Computed values

Within r2SCAN+rVV10, In2SnSe3 in P-3m1 is found to have a total spin moment of 0.00 μB per formula unit.

Within r2SCAN, Li2Hg2O3 in Cmcm is found to have a total spin moment of 0.00 μB per formula unit.

TlCeTeS in R3m was studied in r2SCAN+rVV10, where its total spin moment equals 0.00 μB per formula unit.

Within r2SCAN, ClF5 in Pnma is found to have a total spin moment of 0.00 μB per formula unit.